Computed values

AgCr2As2S4 (space group No. 156) | r²SCAN | volume of the conventional unit cell: 171.4 Å³ | number of formula units Z: 1
GdYN2 (gadolinium yttrium nitride) (space group No. 123) | SevenNet-0 (machine-learned potential) | volume of the conventional unit cell: 60.95 Å³ | number of atoms in the cell: 4 | volume per atom: 15.24 Å³
Pb7PtI16 (lead platinum iodide) (space group No. 2) | rev-vdW-DF2 | volume of the conventional unit cell (Z = 1): 1006 Å³
intermetallic V3CuAg (space group No. 63) | PET-OMat-S (machine-learned potential) | volume of the conventional unit cell (20 atoms): 281.5 Å³ | volume per atom: 14.07 Å³
W4S4Se3Te (space group Pm) | GFN1-xTB (tight binding) (remark: doubtful: it relaxed to a cell whose proportions differ from the given one's by over 8%) | volume of the conventional unit cell: 215.8 Å³ | number of formula units Z: 1
intermetallic TiNb3 (space group No. 129) | HSE | volume of the conventional unit cell (8 atoms): 140.9 Å³
Ag2RbPS4 (space group I-42m) | PET-OMat-S (machine-learned potential) | volume of the conventional unit cell: 384.0 Å³ | number of formula units Z: 2 | volume per atom: 24.00 Å³
Hg2CdTeSe2 (space group No. 36) | r2SCAN+rVV10 | volume of the conventional unit cell: 736.8 Å³ | number of atoms in the cell: 24
SrSnSe3 (space group P63mc) | r²SCAN | volume of the conventional unit cell (Z = 2): 297.9 Å³
CdZn3S4 (cadmium zinc sulfide) (space group No. 160) | GGA-PBE | volume of the conventional unit cell (hexagonal axes): 518.6 Å³ | number of atoms in the cell: 24
SnPO3 (space group No. 12) | optB88-vdW | volume of the conventional unit cell (20 atoms): 332.5 Å³
CdMg4Se4Te (space group Imm2) | HSE | volume of the conventional unit cell: 562.9 Å³ | number of formula units Z: 2 | volume per atom: 28.15 Å³